First-principles data

Formula & Space group & Functional & Result \\
\hline
La2Rh4In3 & Cmce & r2SCAN & unit cell volume (Z = 4) 741.6 Å³; volume per atom 20.60 Å³ \\
Hf2In & P63/mmc & r2SCAN & unit cell volume (Z = 2) 136.8 Å³; volume per atom 22.80 Å³ \\